DFT results

With DFT (PBEsol), we obtain for SC16 gallium(III) arsenide (Pa-3) a unit cell volume (16 atoms) of 332.7 Å³.
Calculations on MgZn2O3 (Imm2) with SevenNet-l3i5 (machine-learned potential) yield a unit cell volume (Z = 2) of 148.2 Å³.
Calculations on MgZr4Cu (P4/mmm) with DFT-LDA yield a cell volume (6 atoms) of 119.5 Å³.
Calculations on Ba2Se3S (P1) with DFT (PBEsol) yield a conventional cell volume of 186.3 Å³, a number of formula units Z of 1 and a volume per atom of 31.06 Å³.
Calculations on Y3ZnN (P4/mmm) with r2SCAN meta-GGA yield a unit-cell volume of 104.8 Å³ and a number of atoms in the cell of 5.
With MS-PBEl, we obtain for ScAlIn (F-43m) a volume of the conventional unit cell of 278.4 Å³ and a number of formula units Z of 4.
Calculations on YCu4Zn8 (I4/mmm) with r2SCAN meta-GGA yield a conventional cell volume of 369.5 Å³ and a number of formula units Z of 2.
With DFT (PBEsol), we obtain for LuGaB2O6 (R-3) a unit cell volume (hexagonal axes) of 296.3 Å³ and a number of atoms in the cell of 30.
Calculations on ZnBeAsH (P3m1) with DFT (PBEsol) yield a conventional cell volume of 47.88 Å³ and a number of atoms in the cell of 4.
With DFT (PBE), we obtain for HfSi2GeO8 (P-1) a unit cell volume (12 atoms) of 115.7 Å³ and a volume per atom of 9.638 Å³.
Calculations on Ti2WNbSi4 (Pmm2) with r2SCAN meta-GGA yield a cell volume (8 atoms) of 119.8 Å³.
With GFN1-xTB (tight binding), we obtain for SnSi6Ge7 (R3m) a cell volume (hexagonal axes) of 997.7 Å³ and a number of atoms in the cell of 42.
Calculations on ZnNiCd2F8 (Immm) with DFT (PBEsol) yield a cell volume of 318.1 Å³ and a number of atoms in the cell of 24.
Calculations on SrCa4Ag5 (P4/mmm) with N12 yield a unit cell volume of 257.6 Å³ and a number of formula units Z of 1.
With r²SCAN+D3(BJ), we obtain for SiGe5P6 (Cm) a conventional cell volume (Z = 2) of 514.8 Å³.
With r2SCAN meta-GGA, we obtain for TiPt5Ga (P4/mmm) a cell volume (Z = 1) of 109.8 Å³.
Calculations on Sm4GaSbS9 (Aea2) with BLYP yield a unit cell volume of 3000 Å³ and a number of formula units Z of 8.
With rev-vdW-DF2, we obtain for phosphorus(V) bromide (P4/nmm) a conventional cell volume (Z = 2) of 377.0 Å³.
Calculations on Si4C3Sn (Pm) with DFT (PBEsol) yield a cell volume V of 107.5 Å³ and a number of atoms in the cell of 8.
Calculations on MoRe3C2 (P-6m2) with r2SCAN meta-GGA yield a conventional cell volume of 70.08 Å³ and a number of formula units Z of 1.
With DFT (PBE), we obtain for SbAsO5 (C2/c) a volume of the unit cell (28 atoms) of 391.5 Å³.
Calculations on RbICl (C2/m) with DFT (PBE) yield a cell volume V of 2342 Å³ and a number of formula units Z of 12.
Calculations on Bi16ZrTi15O56 (P-1) with r2SCAN meta-GGA yield a unit cell volume of 1134 Å³ and a number of formula units Z of 1.
With r2SCAN meta-GGA, we obtain for La3Rh2Sn7 (Cmmm) a unit cell volume (24 atoms) of 617.0 Å³.
Calculations on Mg2Ge2P3As (C2) with WC yield a conventional cell volume of 362.5 Å³ and a number of formula units Z of 2.
Calculations on triclinic niobium trisulphide with r²SCAN+rVV10 yield a volume of the conventional unit cell of 307.5 Å³ and a number of formula units Z of 4.
Calculations on InGa4As4Bi (Imm2) with DFT-LDA yield a unit cell volume of 503.4 Å³, a number of atoms in the cell of 20 and a volume per atom of 25.17 Å³.
Calculations on double perovskite cesium sodium iron chloride (Fm-3m) with r²SCAN+D4 yield a unit-cell volume (Z = 4) of 1098 Å³ and a volume per atom of 27.45 Å³.
With DFT (PBE), we obtain for lithium thioantimonate(III) (R3c) a unit cell volume (hexagonal axes, Z = 6) of 845.9 Å³.
With r²SCAN+D3(BJ)-ATM, we obtain for 3R-YCuO2 a unit cell volume (hexagonal axes, Z = 3) of 182.4 Å³.
With DFT (PBEsol), we obtain for Ni2VP3 (Pmc2_1) a cell volume V of 143.1 Å³, a number of formula units Z of 2 and a volume per atom of 11.92 Å³.
Calculations on aluminium antimonide with AFQMC yield a cell volume of 231.0 Å³ and a number of formula units Z of 4.